| Crystal | Symmetry | Functional | Result |
|---|---|---|---|
| rhombohedral Hg3Zn2STe4 | R3m | DFT (PBEsol) | unit cell volume (hexagonal axes) 900.2 Å³; number of formula units Z 3; volume per atom 30.01 Å³ |
| BeB2C2 | I-42d | DFT (PBE) | unit-cell volume 126.0 Å³; number of formula units Z 4 |
| hexagonal KBaAs | P-62m | PET-OMat-S (machine-learned potential) | volume of the conventional unit cell 323.1 Å³; number of formula units Z 3 |
| monoclinic CaHf15Si16 | Cm | DFT (PBEsol) | cell volume (Z = 2) 1082 Å³; volume per atom 16.90 Å³ |
| trigonal FeCoPd2 | P3m1 | DFT (PBEsol) | cell volume V 51.96 Å³; number of atoms in the cell 4 |
| ZrAu | P4/nmm | DFT-LDA | volume of the unit cell (4 atoms) 75.48 Å³ |
| orthorhombic SrPbTiSnO6 | Pmm2 | DFT-LDA | volume of the unit cell (10 atoms) 125.1 Å³ |
| MgGa2Te3Se | P1 | r2SCAN meta-GGA | cell volume V (7 atoms) 216.2 Å³ |
| tetragonal Ta3Ti3N4 | P4mm | r2SCAN meta-GGA | unit cell volume 117.6 Å³; number of atoms in the cell 10; volume per atom 11.76 Å³ |
| orthorhombic CaIrZn2 | Cmcm | HSEsol+SOC | volume of the conventional unit cell 304.1 Å³; number of atoms in the cell 16 |
| tetragonal TaWCo6 | I4mm | GAM | unit cell volume (16 atoms) 188.1 Å³ |
| orthorhombic TiIr | Cmmm | AM05 | unit cell volume (Z = 4) 116.1 Å³ |